| Crystal | Space group | System | Functional | Mean width of the phonons, as a share of their frequency, at 300 K by the Boltzmann equation in HSE06 [%] |
|---|---|---|---|---|
| tetragonal GaGe2Sb | I-42d | temperature: 300 | Boltzmann equation in the hybrid HSE06 | 0.53 |